First-principles data

1. HgCdSeS (R3m, no. 160): r2SCAN+rVV10 shifted to the HSE06 gap long-wavelength refractive index 2.83, high-frequency relative permittivity 8.00, optical constant n at 589 nm 2.77, birefringence Δn at long wavelengths 0.157, Δn(589 nm) 0.017, direct optical absorption onset E<sub>onset</sub> at 1 μm⁻¹ 0.71 eV
2. C7H12N4O3S (P21): r2SCAN+rVV10 shifted to the HSE06 gap long-wavelength refractive index 1.75, high-frequency relative permittivity 3.06, optical constant n at 589 nm 1.79, birefringence Δn at long wavelengths 0.200, Δn(589 nm) 0.244, ν<sub>d</sub> 23
3. CsLiHfS3 (Cmcm): r2SCAN shifted to the HSE06 gap long-wavelength refractive index 2.32, high-frequency relative permittivity 5.40, optical constant n at 589 nm 2.50, birefringence Δn at long wavelengths 0.214, Δn(589 nm) 0.340, direct optical absorption onset E<sub>onset</sub> at 1 μm⁻¹ 2.67 eV
4. PdTaF6 (C2/m): r2SCAN+rVV10 shifted to the HSE06 gap long-wavelength refractive index 1.62, high-frequency relative permittivity 2.64, optical constant n at 589 nm 1.65, birefringence Δn at long wavelengths 0.025, Δn(589 nm) 0.035, ν<sub>d</sub> 34
5. Ba2PbWO6 (C2/m): r2SCAN shifted to the HSE06 gap long-wavelength refractive index 2.26, high-frequency relative permittivity 5.09, optical constant n at 589 nm 2.36, birefringence Δn at long wavelengths 0.023, Δn(589 nm) 0.022, ν<sub>d</sub> 14
6. C<sub>5</sub>H<sub>12</sub>CuIN<sub>2</sub>S (P-1, no. 2): r2SCAN+rVV10 shifted to the HSE06 gap long-wavelength refractive index 1.81, high-frequency relative permittivity 3.26, optical constant n at 589 nm 1.85, birefringence Δn at long wavelengths 0.241, Δn(589 nm) 0.280, ν<sub>d</sub> 24
7. NdAgP<sub>4</sub>O<sub>12</sub> (P2<sub>1</sub>/c, no. 14): r2SCAN shifted to the HSE06 gap long-wavelength refractive index 1.64, high-frequency relative permittivity 2.69, optical constant n at 589 nm 1.65, birefringence Δn at long wavelengths 0.035, Δn(589 nm) 0.036, ν<sub>d</sub> 74
8. La<sub>3</sub>YCu<sub>2</sub>O<sub>8</sub> (P4mm, no. 99): r2SCAN shifted to the HSE06 gap long-wavelength refractive index 2.26, high-frequency relative permittivity 5.10, optical constant n at 589 nm 2.44, birefringence Δn at long wavelengths 0.420, Δn(589 nm) 0.634, direct optical absorption onset E<sub>onset</sub> at 1 μm⁻¹ 3.04 eV
9. KZnAs (P-6m2, no. 187): r2SCAN+rVV10 shifted to the HSE06 gap long-wavelength refractive index 2.80, high-frequency relative permittivity 7.85, optical constant n at 589 nm 3.07, birefringence Δn at long wavelengths 0.918, Δn(589 nm) 1.129, direct optical absorption onset E<sub>onset</sub> at 1 μm⁻¹ 1.26 eV
10. Rb<sub>2</sub>BiNpO<sub>6</sub> (Fm-3m, no. 225): r2SCAN shifted to the HSE06 gap long-wavelength refractive index 2.31, high-frequency relative permittivity 5.34, optical constant n at 589 nm 2.46, direct optical absorption onset E<sub>onset</sub> at 1 μm⁻¹ 3.20 eV, calculated absorption onset relative to the band gap 0.93 eV, direct optical absorption onset E<sub>onset</sub> at 10 μm⁻¹ 3.84 eV
11. (NH<sub>4</sub>)<sub>2</sub>PtI<sub>6</sub> (Fm-3m, no. 225): r2SCAN+rVV10 shifted to the HSE06 gap long-wavelength refractive index 2.48, high-frequency relative permittivity 6.13, optical constant n at 589 nm 3.21, direct optical absorption onset E<sub>onset</sub> at 1 μm⁻¹ 1.65 eV, calculated absorption onset relative to the band gap 0.73 eV, direct optical absorption onset E<sub>onset</sub> at 10 μm⁻¹ 2.03 eV
12. MoO2(TeO3) (Cc): r2SCAN shifted to the HSE06 gap long-wavelength refractive index 2.28, high-frequency relative permittivity 5.22, optical constant n at 589 nm 2.40, birefringence Δn at long wavelengths 0.248, Δn(589 nm) 0.274, ν<sub>d</sub> 14
13. C<sub>12</sub>H<sub>30</sub>Cl<sub>2</sub>N<sub>2</sub>NiO<sub>6</sub> (P-1, no. 2): r2SCAN+rVV10 shifted to the HSE06 gap long-wavelength refractive index 1.59, high-frequency relative permittivity 2.51, optical constant n at 589 nm 1.60, birefringence Δn at long wavelengths 0.032, Δn(589 nm) 0.034, ν<sub>d</sub> 78
14. Rb<sub>2</sub>GeP<sub>2</sub> (Ibam, no. 72): r2SCAN+rVV10 shifted to the HSE06 gap long-wavelength refractive index 2.39, high-frequency relative permittivity 5.69, optical constant n at 589 nm 2.64, birefringence Δn at long wavelengths 0.333, Δn(589 nm) 0.449, direct optical absorption onset E<sub>onset</sub> at 1 μm⁻¹ 2.35 eV
15. Tm<sub>2</sub>O<sub>2</sub>Se (P-3m1, no. 164): r2SCAN shifted to the HSE06 gap long-wavelength refractive index 2.24, high-frequency relative permittivity 5.01, optical constant n at 589 nm 2.31, birefringence Δn at long wavelengths 0.035, Δn(589 nm) 0.036, ν<sub>d</sub> 26
16. C<sub>11</sub>H<sub>10</sub>N<sub>4</sub>O (Aea2, no. 41): r2SCAN+rVV10 shifted to the HSE06 gap long-wavelength refractive index 1.86, high-frequency relative permittivity 3.45, optical constant n at 589 nm 1.92, birefringence Δn at long wavelengths 0.326, Δn(589 nm) 0.379, ν<sub>d</sub> 18
17. Sr<sub>3</sub>Fe<sub>2</sub>WO<sub>9</sub> (C2/m, no. 12): r2SCAN+U shifted to the HSE06 gap long-wavelength refractive index 2.18, high-frequency relative permittivity 4.77, optical constant n at 589 nm 2.28, birefringence Δn at long wavelengths 0.012, Δn(589 nm) 0.017, ν<sub>d</sub> 16
18. C24H36F3NO2 (P1): r2SCAN+rVV10 shifted to the HSE06 gap long-wavelength refractive index 1.61, high-frequency relative permittivity 2.59, optical constant n at 589 nm 1.63, birefringence Δn at long wavelengths 0.090, Δn(589 nm) 0.099, ν<sub>d</sub> 49
19. Rb<sub>3</sub>Sc(BO<sub>3</sub>)<sub>2</sub> (P-3m1, no. 164): r2SCAN shifted to the HSE06 gap long-wavelength refractive index 1.69, high-frequency relative permittivity 2.85, optical constant n at 589 nm 1.71, birefringence Δn at long wavelengths 0.056, Δn(589 nm) 0.060, ν<sub>d</sub> 48
20. K₃US₄ (P2/c, no. 13): r2SCAN+rVV10 shifted to the HSE06 gap long-wavelength refractive index 2.08, high-frequency relative permittivity 4.32, optical constant n at 589 nm 2.19, birefringence Δn at long wavelengths 0.116, Δn(589 nm) 0.156, direct optical absorption onset E<sub>onset</sub> at 1 μm⁻¹ 3.21 eV
21. Li<sub>4</sub>BiSc<sub>3</sub>S<sub>8</sub> (R-3m, no. 166): r2SCAN shifted to the HSE06 gap long-wavelength refractive index 2.57, high-frequency relative permittivity 6.61, optical constant n at 589 nm 2.76, birefringence Δn at long wavelengths 0.181, Δn(589 nm) 0.252, direct optical absorption onset E<sub>onset</sub> at 1 μm⁻¹ 3.02 eV
22. NaBiGeS3 (P21/m): r2SCAN shifted to the HSE06 gap with spin–orbit coupling long-wavelength refractive index 2.99, high-frequency relative permittivity 8.95, optical constant n at 589 nm 3.54, birefringence Δn at long wavelengths 0.590, Δn(589 nm) 1.129, direct optical absorption onset E<sub>onset</sub> at 1 μm⁻¹ 1.58 eV
23. Rb2Ce2USe6 (C2/m): r2SCAN+rVV10 shifted to the HSE06 gap long-wavelength refractive index 2.07, high-frequency relative permittivity 4.27, optical constant n at 589 nm 2.15, birefringence Δn at long wavelengths 0.172, Δn(589 nm) 0.230, direct optical absorption onset E<sub>onset</sub> at 1 μm⁻¹ 2.65 eV
24. C18H10FeN6Pd (Pnnm): r2SCAN+rVV10 shifted to the HSE06 gap long-wavelength refractive index 1.87, high-frequency relative permittivity 3.50, optical constant n at 589 nm 1.94, birefringence Δn at long wavelengths 0.284, Δn(589 nm) 0.315, ν<sub>d</sub> 16